{"compound": "trigonal Ba₂H₆Mg", "space_group": "P-3m1", "method": "DFT-r2SCAN", "unit cell volume [Å³]": 126.9, "number of formula units Z": 1}
{"compound": "monoclinic KSb", "space_group": "P2₁/c", "method": "DFT-PBEsol", "unit cell volume (Z = 8) [Å³]": 596.3}